First-principles data

trigonal K3LuTa2O8 (potassium lutetium tantalum oxide) in No. 164 | r2SCAN+D3(BJ)-ATM | volume of the conventional unit cell (Z = 1) 236.6 Å³
Y2NiPtSb2 in P-4m2 | r2SCAN+rVV10 | volume of the conventional unit cell (Z = 1) 133.7 Å³
B4NPAs2 in P-42m | GGA-PBEsol | volume of the conventional unit cell 87.49 Å³ | number of formula units Z 1
orthorhombic Bi2La4PS in No. 74 | r2SCAN+rVV10 | volume of the conventional unit cell (32 atoms) 995.5 Å³ | volume per atom 31.11 Å³
monoclinic Zn3HgTe3Se in No. 8 | PET-MAD-S 1.6 (machine-learned potential) | volume of the conventional unit cell 459.1 Å³ | number of formula units Z 2 | volume per atom 28.69 Å³
V3Si2O8 in Pc | r2SCAN+U | volume of the conventional unit cell 263.1 Å³ | number of formula units Z 2
triclinic ordered HgAs0.75P1.25 in No. 1 | GGA-PBEsol | volume of the conventional unit cell 293.1 Å³ | number of atoms in the cell 12
orthorhombic intermetallic ScTiPt2 in No. 59 | r²SCAN | volume of the conventional unit cell (24 atoms) 413.8 Å³
monoclinic SnAgCuS2Se in No. 4 | PET-OMAD-S (machine-learned potential) | volume of the conventional unit cell 269.7 Å³ | number of formula units Z 2
perovskite TiEuO3 in No. 221 | r2SCAN+rVV10 | volume of the conventional unit cell 58.80 Å³ | number of atoms in the cell 5
orthorhombic Hf4CoN2 (hafnium cobalt nitride) in No. 63 | r²SCAN | volume of the conventional unit cell 402.9 Å³ | number of formula units Z 4
2H-SnS2 in P-3m1 | HSE06+D3 | volume of the conventional unit cell (Z = 1) 65.34 Å³ | volume per atom 21.78 Å³